First-principles data

Task: estimate the DFT (r2SCAN) result for AgInCr4S8 (F-43m).
Answer: average electron effective mass 0.24 m₀

Task: estimate the DFT (r2SCAN) result for CdZn3Te4(210) surface (P-43m).
Answer: E_surf 0.39 J m⁻²

Task: estimate the DFT (r2SCAN) result for PbLa3I3 (I4132).
Answer: modulus of rigidity 15 GPa and modulus of elasticity 37 GPa

Task: estimate the r2SCAN+rVV10 result for AsP2 (C2/m).
Answer: Fermi-level density of states 0.11 per eV per atom

Task: estimate the DFT (r2SCAN) result for the F_O–Mg_Sc center in cubic Sc2O3 (Ia-3).
Answer: lowest energy found at a separation of 3.87 Å relative to the nearest-neighbor pair (charge state 0) 0.29 eV, lowest energy found at a separation of 4.0 Å relative to the nearest-neighbor pair (charge state 0) 0.28 eV and lowest energy found at a separation of 4.41 Å relative to the nearest-neighbor pair (charge state 0) 0.26 eV

Task: estimate the PET-OMAD-S+D3(BJ) (machine-learned potential) result for 2H-WSe2.
Answer: lowest zone-center optical phonon frequency (negative if imaginary) 29.10 cm-1

Task: estimate the DFT (r2SCAN) result for Lu3Sc2Al3O12 (Ia-3d).
Answer: net magnetization 0.00 μ_B/atom

Q: What does hybrid DFT (HSE06) give for AgAuF4 (C2/c)?
A: The calculated energy gap is 3.18 eV.

Task: estimate the MACE-MPA-0 (machine-learned potential) result for LiRhSe2 (R-3m).
Answer: lowest zone-center optical phonon frequency (negative if imaginary) 132.6 cm-1

Q: What does DFT (r2SCAN) give for HfZr3 (Imm2)?
A: The C_abs/V of a small sphere in water (400–700 nm) is 11 μm²/μm³ and the C_abs/V of a small sphere in water (700–1350 nm) is 3.8 μm²/μm³.

Task: estimate the DFT (r2SCAN) result for Mg2Ni3Al (P63/mmc).
Answer: average net Bader charge per Mg atom 1.57 e, average net Bader charge per Ni atom -1.52 e and average net Bader charge per Al atom 1.40 e

Q: What does DFT (r2SCAN) give for La6RuIrAu2 (P21/c)?
A: The minimum lanthanum–ruthenium bond distance d_min is 2.78 Å, the minimum lanthanum–iridium bond distance d_min is 2.83 Å and the minimum lanthanum–gold bond distance d_min is 3.12 Å.

Q: What does PET-OMat-S (machine-learned potential) give for LaPdCuZn (R3m)?
A: The Hill shear modulus is 26.89 GPa, the Young's modulus E in the Hill approximation is 71.52 GPa, the elastic modulus C11 is 120.8 GPa, the elastic modulus C12 is 56.71 GPa, the elastic modulus C13 is 45.74 GPa and the elastic modulus C33 is 98.88 GPa.

Q: What does r2SCAN+rVV10 give for Y3Co2Zn (P4/mmm)?
A: The net magnetization is 0.18 μ_B/atom.

Q: What does r2SCAN+rVV10 give for C3H7ClFN (P21/c)?
A: The band gap pressure coefficient is 96.6 meV/GPa, the calculated band-gap deformation potential dE_g/d ln V is -1.48 eV, the calculated derivative of the smallest direct gap with respect to ln V is -2.48 eV and the bulk modulus (K) is 15.3 GPa.

Q: What does MACE-MPA-0 (machine-learned potential) give for Cd2SnSiP4 (I-42m)?
A: The lowest zone-center optical phonon frequency (negative if imaginary) is 57.05 cm-1.

Q: What does r2SCAN+rVV10 give for TaB(010) (Cmcm) on top of SiC(110) (F-43m)?
A: The shortest interatomic distance across the interface is 2.11 Å and the interface dipole is -0.65 eV.

Q: What does DFT (r2SCAN) give for Ta5Al3B (P63/mcm)?
A: The spectral reflectance R(λ) at 450 nm is 49 %, the spectral reflectance R(λ) at 550 nm is 57 %, the spectral reflectance R(λ) at 633 nm is 54 % and the spectral reflectance R(λ) at 650 nm is 53 %.

Q: What does DFT (r2SCAN) give for Hf2(CN2)N2 (P-3m1)?
A: The mean polar LO phonon energy is 65 meV.

Task: estimate the DFT (r2SCAN) result for CaCu5Al7 (Imm2).
Answer: Fermi-level density of states 0.24 per eV per atom

Task: estimate the hybrid DFT (HSE06) result for CuInGeO4 (I-4).
Answer: atomic volume 15.0 A^3/atom

Q: What does DFT (r2SCAN) give for HfZr6Al (P4/mmm)?
A: The electric field gradient Vzz at Hf is 1.81 ×10²¹ V/m², the (Vxx − Vyy)/Vzz at the Hf site is 0.00, the abs(CQ) for Hf is 147 MHz, the highest NQR transition frequency for Hf is 31.6 MHz, the electric field gradient Vzz at Al is -0.83 ×10²¹ V/m² and the (Vxx − Vyy)/Vzz at the Al site is 0.00.

Q: What does r2SCAN+rVV10 with HSE06 band edges give for the Al_Ge defect in SnGeS3 (P21/c) (defect formation energy minimized over growth conditions) (remark: further charges may be stable)?
A: The E_form (EF at midgap) is -0.22 eV.

Q: What does hybrid DFT (HSE06) give for the Lu_Hf–N_O center in baddeleyite-type HfO2 (remark: the host may rearrange around Lu_Hf–N_O(+1))?
A: The metastable (+/0) donor level above the valence band is 2.20 eV and the metastable (+/0) donor level below the conduction band is 3.48 eV.

Q: What does hybrid DFT (HSE06) give for the V_Mg defect in Mg2InSbN4 (Pmn21) (remark: further charges may be stable)?
A: The (3+/2+) triple donor level above the valence band is 0.19 eV, the (3+/2+) triple donor level below the conduction band is 2.05 eV, the (2+/0) transition level above the valence band is 1.31 eV, the (2+/0) transition level below the conduction band is 0.94 eV, the (0/2-) transition level above the valence band is 1.83 eV and the (0/2-) transition level below the conduction band is 0.41 eV.

Q: What does DFT (LDA) give for C9Fe3O9Te2 (P-1) (under 1.5 GPa)?
A: The calculated minimum direct band gap is 1.809 eV.

Q: What does hybrid DFT (HSE06) give for V2RhNi8 (C2/m)?
A: The calculated energy gap is 0.00 eV.

Task: estimate the DFT (r2SCAN) result for YAl6Si18O2N30 (P1).
Answer: band gap pressure coefficient 2.0 meV/GPa, calculated band-gap deformation potential dE_g/d ln V -0.42 eV, calculated derivative of the smallest direct gap with respect to ln V -0.42 eV and bulk modulus (K) 214 GPa

Task: estimate the DFT (PBEsol) result for YGaN2 (P-4m2).
Answer: ΔHf -0.91 eV per atom

Task: estimate the hybrid DFT (HSE06) result for Mg9In14GeS32 (R3m).
Answer: calculated Eg^SOC 0.94 eV

Task: estimate the DFT (r2SCAN) result for YTaSn (P4/nmm).
Answer: wavelength of the dip in reflectivity 580 nm and R at the reflectance dip 47 %

Q: What does DFT (r2SCAN) give for La3BiO4Se3 (Amm2)?
A: The total (electronic + ionic) dielectric constant is 49.9.